Computed values

Formula; Space group; Method; Volume of the conventional unit cell (Z = 2) [Å³]
tetragonal BaCaZn; P4/nmm; r2SCAN+SOC; 217.7